At the SevenNet-l3i5 (machine-learned potential) level, TiIr₂ [I4₁/amd] shows a unit cell volume (Z = 8) of 356.0 Å³. At the DFT (r2SCAN) level, Lu₂Ti₂O₅Se₂ [P3m1] shows a unit cell volume of 175.4 Å³ and a number of formula units Z of 1. At the r2SCAN+U level, SrLaCoSbO₆ [R3] shows a unit cell volume (hexagonal axes, Z = 3) of 383.7 Å³. According to SevenNet-l3i5+D3(BJ) (machine-learned potential), Ta2Se5 [Pbam] (remark: doubtful: it relaxed to a cell whose proportions differ from the given one's by over 8%) has a unit cell volume of 347.3 Å³, a number of formula units Z of 2 and a volume per atom of 24.80 Å³. At the optB88-vdW level, ScBi₂Se₄ [R-3m] shows a unit cell volume (hexagonal axes, 21 atoms) of 580.8 Å³ and a volume per atom of 27.66 Å³. At the r2SCAN+U level, Tl₃V₂F₇ [I4/mmm] shows a unit cell volume of 387.6 Å³ and a number of atoms in the cell of 24. According to optB88-vdW, GeBiSbSe₄ [I-4m2] has a unit cell volume of 384.6 Å³ and a number of atoms in the cell of 14. At the DFT (r2SCAN) level, SrIn₆ [P4/nbm] shows a unit cell volume (14 atoms) of 396.8 Å³. According to DFT (r2SCAN), LuLiO₂ [P6₃/mmc] has a unit cell volume (8 atoms) of 113.4 Å³. According to r2SCAN+SOC, ordered Hf₀.₈Zr₀.₂Ag [P4/mmm] has a unit cell volume (10 atoms) of 192.9 Å³. According to DFT (r2SCAN), RbY3F10 [P63mc] has a unit cell volume of 778.4 Å³ and a number of atoms in the cell of 56. According to PET-OMat (a learned potential that was trained on PBE), at its own relaxed structure and not DFT's, Cr5B3 [I4/mcm] has a unit cell volume of 293.4 Å³ and a number of atoms in the cell of 32.